We ran r2SCAN, for the best-conducting or the mean polarisation on cubic Pd2TlIn intermetallic (space group Fm-3m, no. 225) and found that its energy of the lowest plasmon for the best-conducting or the mean polarisation is 11.00 eV.